rhombohedral PdCoO2(0001)/trigonal CaSb2O6(11-20) interface; r²SCAN+rVV10 with HSE06 band edges (remark: this method failed a lab check: a barrier's change between two metals on one substrate); φBn 2.11 eV; φBp 2.70 eV
F3Ge3O4P in No. 1, holes; r²SCAN + spin-orbit coupling; peak thermoelectric power factor per relaxation time at 300 K 10 ×10¹⁰ W/(m K² s); peak thermoelectric power factor per relaxation time at 600 K 20 ×10¹⁰ W/(m K² s); peak thermoelectric power factor per relaxation time at 900 K 23 ×10¹⁰ W/(m K² s)
AuGe2La2Zn in No. 25; r²SCAN; La 5d orbital occupancy per atom 2.1; occupied La 5d band center relative to the Fermi level -2.28 eV; La 4f orbital occupancy per atom 0.2; occupied La 4f band center relative to the Fermi level -1.80 eV; Au 5d orbital occupancy per atom 9.5; occupied Au 5d band center relative to the Fermi level -5.25 eV
Br6InSb in No. 5; r²SCAN+rVV10; mean atomic volume 32 Å³ per atom
BaN2Ta in No. 129; r²SCAN+rVV10; mass per unit volume 8.49 g cm⁻³; energy relative to the most stable decomposition products 146 meV/atom; energy of cohesion 6.28 eV per atom; density of states at the Fermi level 0.55 per eV per atom
CrO24P6V5 in No. 1; r²SCAN+U shifted to the HSE06 gap; n(0) 1.83; ε∞ 3.37; long-wavelength Δn 0.103; 589 nm birefringence 0.764; threshold energy for direct absorption of 1 per micrometer 1.91 eV
Ag2BaMg3 in No. 191; r²SCAN; σ_abs/V for a small spherical nanoparticle in water at λ = 400–700 nm 25 μm²/μm³; σ_abs/V for a small spherical nanoparticle in water at λ = 700–1350 nm 3.7 μm²/μm³
F6MgSn in No. 148; HSE; mean atomic volume 12 Å³ per atom
Cd3TeSe2 in Fdd2; r²SCAN+rVV10; single-axis rms displacement u_rms (Cd, 298 K) 0.154 Å; single-axis rms displacement u_rms (Te, 298 K) 0.136 Å; single-axis rms displacement u_rms (Se, 298 K) 0.133 Å
Bi2O3 in No. 62; r²SCANh; magnetization M 0.0 μ_B/atom
Mg2CdS3 in Cmc21; HSE; computed energy gap 3.7 eV
I6K2LiY in No. 225; WC; softest optical mode frequency at q = 0 (negative if unstable) -33.64 cm-1
N3PZn2 in No. 36, [100] axis strained uniaxially by -2%; PET-OMat-S (machine-learned potential); mean atomic volume 11 Å³ per atom
As2NSr4 in No. 139; r²SCAN+rVV10; saturation magnetisation μ_0M_s 0.034 T; spin polarisation P(EF) -17 %
Mg2CdHgZnTe5 in Cm; HISS+SOC; computed direct band gap 1.961 eV
BiInSb2Te6 in No. 44; PET-OMAD-S (machine-learned potential); softest optical mode frequency at q = 0 (negative if unstable) 12.32 cm-1